Simulation summary

r2SCAN meta-GGA predicts that rhombohedral Au₃AsS₃ (space group R3c) has an electron Frohlich coupling of 0.141, an electron polaron binding of 3.6 meV, an electron polaron mass of 0.39 m_e, a hole Frohlich coupling of 0.239, a hole polaron binding of 6.1 meV and a hole polaron mass of 1.2 m_e.